Crystal, Symmetry, System, Method, Remark, Result
Co6RuNi, Pmm2, -, MACE-MPA-0 (machine-learned potential), -, E_form 0.1 eV/atom
TiPd9Te2, P4/mmm, -, r²SCAN+rVV10+SOC, -, DOS within ~0.4 eV of E_F 0.699 states/eV per atom
T2-MgAl2C2, -, conduction-band electrons, HSE06+SOC, -, "S (300 K, doping 1e+18 cm⁻³) -520 uV/K; S (300 K, doping 1e+19 cm⁻³) -324 uV/K; S (300 K, doping 1e+20 cm⁻³) -145 uV/K; S (300 K, doping 1e+21 cm⁻³) -42 uV/K"
"interface of SiGe (40.625% Ge) with SiSn (9.375% Sn), pseudomorphic on Si0.75Ge0.25(001)", -, -, HSE06+SOC, -, conduction band offset ΔE_c (positive if lower in the first layer) -0.169 eV; valence band offset ΔE_v (positive if lower in the second layer) 0.036 eV; computed E_g(first layer) 0.951 eV; computed E_g(second layer) 0.818 eV
NbSe2H, R3m, -, r²SCAN+D3(BJ), -, E_form -0.9 eV/atom
AcH2(111) (Fm-3m)/Cu2MgSiS4(010) (Pmn21) interface, -, -, r²SCAN+rVV10 with HSE06 band edges, this method failed a lab check: a barrier's change between two metals on one substrate, electron injection barrier 0.64 eV; hole injection barrier 2.47 eV
SrRuIrO6, P312, 600 K, DFT (r2SCAN), -, phonon thermal conductivity in the a direction inside one 100 nm grain 2.9 W/(m K); phonon thermal conductivity in the b direction inside one 100 nm grain 2.9 W/(m K); grain-interior phonon thermal conductivity parallel to c at 100 nm grain size 1.4 W/(m K)
TiTa5, Cmmm, -, DFT (r2SCAN), -, density of states at the Fermi level with spin-orbit coupling 1.35 per eV per atom; E_coh (SOC) 7.00 eV/atom
Pt3Sn4, R-3m, -, DFT (r2SCAN), -, interband imaginary permittivity ε″ at 3 eV 17; interband imaginary permittivity ε″ at 5 eV 7.6
LaIr2Ga2, P4/nmm, -, DFT (LDA), doubtful: it includes the strain energy of another functional's geometry, E_form -0.7 eV/atom
Li6Mg3Tl, P21/m, -, G0W0 from r²SCAN, -, τ_e at 2 eV (G₀W₀) 5.5 fs; mean free path for inelastic scattering of 2 eV electrons at the G0W0 level 3.5 nm; mean free path for inelastic scattering of 5 eV electrons at the G0W0 level 0.9 nm; G0W0 hole lifetime at 2 eV 3.6 fs; inelastic scattering length of holes at 2 eV in the G0W0 approximation 1.8 nm
Hf2PdZn6, P-3m1, -, DFT (r2SCAN), -, avg. Bader charge (Hf) 1.45 e; avg. Bader charge (Pd) -0.96 e; avg. Bader charge (Zn) -0.32 e